BaSi2O5 (C2/c), P on Si's site, site 8f at 0.07 0.11 0.77 by hybrid DFT (HSE06) => transition level above valence band (+1/-1) 5.08 eV, transition level below conduction band (+1/-1) 1.49 eV
SiSeS (Cmmm, No. 65), iron dopant on a silicon site (Fe_Si) by hybrid DFT (HSE06) => transition level above valence band (0/-1) 0.70 eV, transition level below conduction band (0/-1) 2.34 eV, transition level above valence band (-1/-2) 2.72 eV, transition level below conduction band (-1/-2) 0.32 eV
wurtzite GaN (P63mc), Li on Ga's site next to Sn on Ga's site by hybrid DFT (HSE06) => transition level above valence band (+1/0) 0.27 eV, transition level below conduction band (+1/0) 2.93 eV, transition level above valence band (0/-1) 0.81 eV, transition level below conduction band (0/-1) 2.38 eV
non-crystalline SiN1.333, thallium dopant on a silicon site (Tl_Si), site-averaged by DFT (r2SCAN) (remark: the same calculation in HSE06 failed its lab check in oxides; a learned potential made the glass) => transition level above valence band (0/-1) 0.23 eV, transition level above valence band (-1/-2) 2.50 eV, transition level above valence band (-2/-3) 2.22 eV, transition level above valence band (-1/-3) 2.36 eV